Calculations on inverse Heusler GaCoFe2 with LAK yield a volume of the conventional unit cell of 201.4 Å³ and a number of formula units Z of 4.

Calculations on SrCaTi2O6 (Imm2) with DFT-LDA yield a cell volume V of 223.4 Å³ and a number of formula units Z of 2.

With GGA-PBEsol, we obtain for Nb3CN2 (P6322) a unit cell volume (Z = 2) of 126.9 Å³.

With r2SCAN+U, we obtain for cubic Cr4AlLiO8 (F-43m) a unit cell volume of 551.0 Å³ and a number of atoms in the cell of 56.

Calculations on monoclinic AgC2N3 (P21/m) with r2SCAN+rVV10 yield a unit cell volume of 160.4 Å³, a number of atoms in the cell of 12 and a volume per atom of 13.37 Å³.

Calculations on rhombohedral Sc2SbPO6 (R3m) with WC yield a volume of the conventional unit cell (hexagonal axes, 30 atoms) of 428.3 Å³.

Calculations on GaBN2 (P-62m) with r2SCAN+rVV10 yield a cell volume V (Z = 3) of 134.7 Å³.

With MACE-MPA-0 (machine-learned potential), we obtain for WTi3O8 (Cm) a unit cell volume of 295.8 Å³ and a number of atoms in the cell of 24.

With r2SCAN+rVV10, we obtain for rhombohedral ZrBr (R-3m) a unit cell volume (hexagonal axes, 12 atoms) of 301.1 Å³.

Calculations on orthorhombic ZnMgGeO4 (Imma) with rigid-ion Morse (force field) yield a volume of the conventional unit cell (28 atoms) of 285.7 Å³ and a volume per atom of 10.20 Å³.

Calculations on monoclinic ordered Ge0.5Si0.5O2 (P21) with SevenNet-0 (machine-learned potential) yield a cell volume of 186.0 Å³ and a number of atoms in the cell of 12.

Calculations on cubic PdTe2 (Pa-3) with DFT-LDA yield a volume of the unit cell (Z = 4) of 281.9 Å³ and a volume per atom of 23.49 Å³.

With r2SCAN meta-GGA, we obtain for cubic SnZrBa2O6 (Fm-3m) a volume of the unit cell (40 atoms) of 579.5 Å³.

Calculations on h-MgO (P63/mmc) with PET-MAD-S 1.6 (machine-learned potential) yield a conventional cell volume (Z = 2) of 44.00 Å³ and a volume per atom of 11.00 Å³.

Calculations on orthorhombic Pd3Sc2Si5 (Ibam) with r2SCAN meta-GGA yield a cell volume of 641.2 Å³, a number of atoms in the cell of 40 and a volume per atom of 16.03 Å³.

Calculations on trigonal HfSeTe (P-3m1) with r2SCAN+D3(BJ) yield a volume of the unit cell of 167.2 Å³ and a number of formula units Z of 2.